First-principles data

Task: estimate the r2SCAN result for Na15CuMo8O32 (space group No. 166).
Answer: volume of the unit cell (hexagonal axes, 168 atoms) 2208 Å³

Task: estimate the r2SCAN result for Co2ReSn (space group Fm-3m).
Answer: volume of the unit cell 225.0 Å³, number of atoms in the cell 16 and volume per atom 14.06 Å³